First-principles data

With DFT (LDA), we obtain for Ga4PNSb2 in I-4, no. 82 a cell volume of 325.4 Å³ and a number of formula units Z of 2.